First-principles data

ZnMg<sub>8</sub>N<sub>6</sub> (P6<sub>3</sub>/mcm) | hybrid DFT (HSE06) | volume of the conventional unit cell 371.4 Å³ | number of atoms in the cell 30